DFT results

- Mg2Ag6Ga3 [P-1]: r²SCAN density of states at the Fermi energy 0.24 per eV per atom
- Sc2Ti2Sb2N [I4/mmm]: r²SCAN density of states at the Fermi energy 0.48 per eV per atom